Calculated properties

At the r²SCAN level, In7Pt2La (space group I4/mmm) shows a K_0 of 80 GPa.

At the r²SCAN level, TaTi2B4 (space group Immm) shows a K_0 of 257 GPa.

According to r²SCAN, thallium hexafluoroantimonate (space group R-3m) has a K_0 of 21 GPa.

At the r²SCAN level, ordered K1.5Na0.5PO3F (space group P-3m1) shows a K_0 of 38 GPa.

At the r²SCAN level, KErMo2O8 (space group Pbcn) shows a K_0 of 37 GPa.

According to r2SCAN+U, RuNiBa2O6 (space group Fm-3m) has a K_0 of 143 GPa.

At the r²SCAN level, Ni2Y3La2 (space group C2/m) shows a K_0 of 41 GPa.

At the r2SCAN+U+rVV10 level, (H3O)PbFe5(HSO4)6(SO4)6 (space group P1) shows a K_0 of 27 GPa.

At the HSE12 level, Pd2AlGa (space group P4/mmm) shows a K_0 of 165 GPa.

According to r2SCAN+U, FeBi2Ba3O9 (space group P-3m1) has a K_0 of 133 GPa.

According to r²SCAN, PdBiS (space group P2_13) has a K_0 of 91 GPa.

According to r²SCAN, Li3Ga4AsTe6 (space group R3) has a K_0 of 36 GPa.

At the LDA level, K2Te5 (space group C2/m) shows a K_0 of 26 GPa.

According to rigid-ion Morse (force field), ZrGe2O6 (space group P-31m) has a K_0 of 266 GPa.

At the r²SCAN level, AlInZrMg (space group Pmmm) shows a K_0 of 87 GPa.

At the r²SCAN level, Y3PdO6 (space group R-3) shows a K_0 of 148 GPa.

According to r²SCAN, WOsBe (space group Pnma) has a K_0 of 284 GPa.

At the r²SCAN level, Cd2BaO3 (space group Pmmn) shows a K_0 of 101 GPa.

According to r²SCAN, Zn2Mg4La (space group Cmmm) has a K_0 of 48 GPa.

According to r²SCAN, Sc4AlN2S (space group P-6m2) has a K_0 of 127 GPa.

At the r²SCAN level, Cu9Mg2Sm (space group P6_3/mmc) shows a K_0 of 111 GPa.

According to r²SCAN, K4MgW3O12 (space group P-1) has a K_0 of 27 GPa.

According to r2SCAN+rVV10, tetragonal silver tetraiodomercurate has a K_0 of 20 GPa.

At the r²SCAN level, BaCuGa3 (space group I4mm) shows a K_0 of 58 GPa.

At the r²SCAN level, Nb2V3Mo (space group R-3m) shows a K_0 of 207 GPa.

At the r²SCAN level, TaZr3N4 (space group Pm-3m) shows a K_0 of 283 GPa.

At the r²SCAN level, Y2AsO (space group R-3m) shows a K_0 of 106 GPa.

At the HISS level, LuRb3Cl6 (space group R-3) shows a K_0 of 15 GPa.

At the optB86b-vdW level, sinoite (disilicon dinitride oxide) shows a K_0 of 113 GPa.

According to r²SCAN, InPt2Sc (space group P6_3/mmc) has a K_0 of 149 GPa.

According to r²SCAN, anatase titanium dioxide has a K_0 of 197 GPa. Experiment gives it a bulk modulus of 179 GPa (anatase, K' refined as 4.5, high-pressure X-ray diffraction).

At the r2SCAN+U+rVV10 level, Fe2Cs4O5 (space group C2/c) shows a K_0 of 40 GPa.